First-principles data

## Na2LiAlP2 (Cmce)
r2SCAN shifted to the HSE06 gap results
calculated blueshift of the absorption onset from the bandgap: 0.25 eV
direct absorption onset at α = 10 μm⁻¹: 3.53 eV
α_dir(589 nm): 0.00 per μm
theoretical maximum power conversion efficiency of a 0.5 μm thick solar cell from direct absorption: 6.7 %

## La2CuRhO6 (R-3)
r2SCAN shifted to the HSE06 gap results
calculated blueshift of the absorption onset from the bandgap: 0.24 eV
direct absorption onset at α = 10 μm⁻¹: 1.10 eV
α_dir(589 nm): 37 per μm
theoretical maximum power conversion efficiency of a 0.5 μm thick solar cell from direct absorption: 21.1 %

## CdSbP (C2)
r2SCAN+rVV10 shifted to the HSE06 gap results
calculated blueshift of the absorption onset from the bandgap: 0.75 eV
direct absorption onset at α = 10 μm⁻¹: 1.69 eV
α_dir(589 nm): 26 per μm
theoretical maximum power conversion efficiency of a 0.5 μm thick solar cell from direct absorption: 12.2 %

## Bi2Sn3Te6 (R-3m)
r2SCAN+rVV10 shifted to the HSE06 gap results
calculated blueshift of the absorption onset from the bandgap: 0.09 eV
direct absorption onset at α = 10 μm⁻¹: 1.08 eV
α_dir(589 nm): 120 per μm
theoretical maximum power conversion efficiency of a 0.5 μm thick solar cell from direct absorption: 16.4 %

## FeSc2NpO8 (Cmmm)
r2SCAN+U shifted to the HSE06 gap results
calculated blueshift of the absorption onset from the bandgap: 0.10 eV
direct absorption onset at α = 10 μm⁻¹: 3.38 eV
α_dir(589 nm): 0.00 per μm
theoretical maximum power conversion efficiency of a 0.5 μm thick solar cell from direct absorption: 10.3 %

## Na4NiPd3O8 (C2/m)
r2SCAN+U shifted to the HSE06 gap results
calculated blueshift of the absorption onset from the bandgap: 0.54 eV
direct absorption onset at α = 10 μm⁻¹: 2.63 eV
α_dir(589 nm): 6.8 per μm
theoretical maximum power conversion efficiency of a 0.5 μm thick solar cell from direct absorption: 16.9 %

## orthorhombic Sr2Ge
r2SCAN shifted to the HSE06 gap results
calculated blueshift of the absorption onset from the bandgap: 0.03 eV
direct absorption onset at α = 10 μm⁻¹: 1.61 eV
α_dir(589 nm): 53 per μm
theoretical maximum power conversion efficiency of a 0.5 μm thick solar cell from direct absorption: 25.1 %

## ordered Ta0.5Nb0.5PtGa (Pm)
r2SCAN shifted to the HSE06 gap results
calculated blueshift of the absorption onset from the bandgap: 0.06 eV
direct absorption onset at α = 10 μm⁻¹: 1.74 eV
α_dir(589 nm): 23 per μm
theoretical maximum power conversion efficiency of a 0.5 μm thick solar cell from direct absorption: 31.5 %

## NaMnCl4 (C2/c)
r2SCAN+U+rVV10 shifted to the HSE06 gap results
calculated blueshift of the absorption onset from the bandgap: 0.09 eV
direct absorption onset at α = 10 μm⁻¹: 2.73 eV
α_dir(589 nm): 0.00 per μm
theoretical maximum power conversion efficiency of a 0.5 μm thick solar cell from direct absorption: 10.4 %

## Li2TcO4 (I-42d)
r2SCAN shifted to the HSE06 gap results
calculated blueshift of the absorption onset from the bandgap: 0.00 eV
direct absorption onset at α = 10 μm⁻¹: 5.06 eV
α_dir(589 nm): 5.2 per μm
theoretical maximum power conversion efficiency of a 0.5 μm thick solar cell from direct absorption: 20.7 %

## K2TlUS4 (P2/m)
r2SCAN+rVV10 shifted to the HSE06 gap results
calculated blueshift of the absorption onset from the bandgap: 0.27 eV
direct absorption onset at α = 10 μm⁻¹: 2.72 eV
α_dir(589 nm): 2.0 per μm
theoretical maximum power conversion efficiency of a 0.5 μm thick solar cell from direct absorption: 20.8 %

## LiCuIn2Se4 (I-4)
r2SCAN+rVV10 shifted to the HSE06 gap results
calculated blueshift of the absorption onset from the bandgap: 0.02 eV
direct absorption onset at α = 10 μm⁻¹: 2.63 eV
α_dir(589 nm): 5.9 per μm
theoretical maximum power conversion efficiency of a 0.5 μm thick solar cell from direct absorption: 30.0 %

## K3ScCr2Se6 (C2/m)
r2SCAN shifted to the HSE06 gap results
calculated blueshift of the absorption onset from the bandgap: 0.42 eV
direct absorption onset at α = 10 μm⁻¹: 2.27 eV
α_dir(589 nm): 0.078 per μm
theoretical maximum power conversion efficiency of a 0.5 μm thick solar cell from direct absorption: 15.0 %

## Ca2ZnAs2 (Cmc21)
r2SCAN shifted to the HSE06 gap results
calculated blueshift of the absorption onset from the bandgap: 0.21 eV
direct absorption onset at α = 10 μm⁻¹: 2.63 eV
α_dir(589 nm): 3.5 per μm
theoretical maximum power conversion efficiency of a 0.5 μm thick solar cell from direct absorption: 24.1 %

## RbInPu2Br8 (P2/m)
r2SCAN+rVV10 shifted to the HSE06 gap results
calculated blueshift of the absorption onset from the bandgap: 0.24 eV
direct absorption onset at α = 10 μm⁻¹: 4.98 eV
α_dir(589 nm): 0.00 per μm
theoretical maximum power conversion efficiency of a 0.5 μm thick solar cell from direct absorption: 5.9 %

## SrBi2IrO6 (P21/c)
r2SCAN shifted to the HSE06 gap results
calculated blueshift of the absorption onset from the bandgap: 0.04 eV
direct absorption onset at α = 10 μm⁻¹: 1.61 eV
α_dir(589 nm): 13 per μm
theoretical maximum power conversion efficiency of a 0.5 μm thick solar cell from direct absorption: 28.8 %